| Crystal | Space group | Case | Theory | Remark | Result |
|---|---|---|---|---|---|
| MgTaRh2 | Fm-3m | - | hybrid DFT (HSE06) | - | enthalpy of formation -0.7 eV/atom |
| amorphous Zr2Al2O7 | - | Rh on Al's site, mean over sites | hybrid DFT (HSE06) | this method failed its lab check; a learned potential made the glass | effective correlation energy U for charge state 0 1.21 eV; effective correlation energy U for charge state -1 0.93 eV |
| SeO2(100) covered by CaCO3(10-14) | - | - | r²SCAN+rVV10 | - | work of separation per unit area 0.410 J m-2; minimum interfacial distance 2.30 Å; interfacial dipole -0.297 eV |
| Fe9(OH)27·5H2O | P1 | - | r²SCAN+U+rVV10 | - | G-modulus 40 GPa; E-modulus 100 GPa |
| Ba4CaMn2MoO12 | R3m | at 300 K | r²SCAN+U | - | frequency at which the normalised accumulated lattice thermal conductivity reaches 50% 54 1/cm; frequency at which the normalised accumulated lattice thermal conductivity reaches 90% 290 1/cm |
| In2Ga2Sn | C2/m | - | DFT (r2SCAN) | - | ħω_p (intraband, unscreened) 8.79 eV; minimum unscreened ħω_p over polarizations 7.57 eV; lowest plasmon frequency 12.35 eV; plasmonic FOM (−Re ε/Im ε) at 633 nm 1.7; absorptance averaged over the solar spectrum in the opaque limit 13 %; luminous transmittance T_lum for a 10 nm thin film 12 % |
| ScFe2BP | I4mm | - | DFT (r2SCAN) | - | EFG tensor eigenvalue Vzz for Sc -1.63 ×10²¹ V/m²; (Vxx − Vyy)/Vzz at the Sc site 0.00; Sc NQCC (absolute value) 8.67 MHz; max. NQR freq. (Sc) 1.86 MHz; EFG tensor eigenvalue Vzz for Fe -1.12 ×10²¹ V/m²; (Vxx − Vyy)/Vzz at the Fe site 0.69 |
| Hf3TiAl8 | R3m, rhombohedral | Zr_{Hf} center (next to 12 Al, 1 Hf and 3 Ti), 1 of 12 replaced | DFT (PBEsol) | - | electronic DOS in a window of about ±0.4 eV centered on the Fermi energy 0.416 states/eV per atom |
| CuPt-ordered Ga2AsP | - | - | DFT (r2SCAN) | - | electron density-of-states effective mass 0.19 m0; conduction-band effective DOS at 300 K 2.1e+18 cm⁻³; spacing of the two lowest CBs 0.18 eV; hole effective mass 0.35 m0; m*_DOS,h 0.90 m0; effective density of states for holes at T = 300 K 2.1e+19 cm⁻³ |
| MoPt2 | Cmcm, orthorhombic | - | DFT (r2SCAN) | - | ħω_p (intraband, unscreened) 5.41 eV; minimum unscreened ħω_p over polarizations 4.02 eV; absorptance averaged over the solar spectrum in the opaque limit 36 %; luminous transmittance T_lum for a 10 nm thin film 12 %; width of the hyperbolic region 0.00 eV; average interband ε₂ between 800 and 2500 nm 42 |
| LaCuSi | Immm, orthorhombic | - | DFT (r2SCAN) | - | ε2^inter(0.5 eV) 48; ε2^inter(0.75 eV) 32; ε2^inter(1 eV) 25; ε2^inter(1.25 eV) 24; ε2^inter(1.5 eV) 16; ε2^inter(2 eV) 15 |
| Ta4NiRh | I422, tetragonal | - | DFT (r2SCAN) | - | Ni NQCC (absolute value) 5.01 MHz; max. NQR freq. (Ni) 2.50 MHz; EFG tensor eigenvalue Vzz for Rh -1.56 ×10²¹ V/m²; (Vxx − Vyy)/Vzz at the Rh site 0.00 |